DFT results

We ran r2SCAN meta-GGA on a neutral S vacancy in NiSbS (space group P213) (S-rich) and found that its E_form is 1.9 eV.
When a neutral As vacancy in Cs2Sr2AsBi (space group P4mm) (24-atom cell, from the pure elements) is calculated with DFT (PBEsol), the E_form is 3.4 eV.